DFT results

With HSE, we obtain for H in an interstitial position (Hᵢ) in CaAl2Si2-type BaMg₂As₂ a (−/+) CTL above the VBM of 0.82 eV and a (−/+) CTL below the CBM of 0.85 eV.